First-principles data

At the r2SCAN meta-GGA level, PdPt2Te4 in C2/m, monoclinic shows a bulk modulus of 74 GPa.
According to SOGGA11, Ga2NP in Pmn2_1, orthorhombic has a bulk modulus of 121 GPa.